r2SCAN gives hexagonal ScZr$_5$O$_6$ (scandium zirconium oxide) (P$\bar{6}$2m) a magnetic moment of 0.00 μB/formula unit.
PBEsol predicts that orthorhombic Co-Ni-Pt compound Co$_{21}$NiPt$_2$ (Immm) (remark: another spin order may be lower) has a magnetic moment of 35.63 μB/formula unit.